{"compound": "SnZnK2Te4", "space_group": "I-42m, no. 121", "method": "r2SCAN+rVV10", "energy above the convex hull [meV per atom]": 0.0, "cohesive energy of the solid [eV atom⁻¹]": 2.90, "calculated density [g cm⁻³]": 4.93, "ΔH_f (incl. SOC) [eV atom⁻¹]": -0.766}
{"compound": "MnMg3N3", "space_group": "Cmcm, no. 63", "system": "carbon-for-nitrogen substitution (6-fold site), substituted fraction x = 1/12", "method": "HSE06", "a-axis length [Å]": 7.799, "unit cell dimension b [Å]": 9.629, "lattice constant c [Å]": 4.321, "avg. dopant–NN distance [Å]": 1.672, "relative variation of the volume per atom [%]": 0.619}